Q: What does PBEsol+D3 give for As$_3$Ga$_6$PSb$_2$ (space group P1)?
A: The cell volume V (Z = 1) is 289.1 Å³.

Q: What does r2SCAN give for CoAs (space group P63/mmc)?
A: The cell volume V (Z = 2) is 53.79 Å³.

Task: estimate the r2SCAN+rVV10 result for CoO$_3$Sr$_2$ (space group Immm).
Answer: cell volume V 170.4 Å³ and number of atoms in the cell 12

Q: What does r2SCAN+rVV10 give for Cl$_6$CrCs$_2$Sn (space group P4/mmm)?
A: The cell volume V (Z = 1) is 291.0 Å³.

Task: estimate the rev-vdW-DF2 result for Ge$_2$MoSi$_2$Ta (space group Amm2).
Answer: cell volume V (12 atoms) 182.4 Å³

Task: estimate the SevenNet-0 (machine-learned potential) result for Ag$_2$Pt$_2$Ta (space group Cm).
Answer: cell volume V (Z = 2) 165.7 Å³ and volume per atom 16.57 Å³

Task: estimate the r2SCAN+rVV10 result for Ag2ICl4 (space group C2/m).
Answer: cell volume V (28 atoms) 770.0 Å³

Q: What does r2SCAN+rVV10 give for CsRu$_2$S$_2$ (space group I4/mmm)?
A: The cell volume V (10 atoms) is 211.7 Å³ and the volume per atom is 21.17 Å³.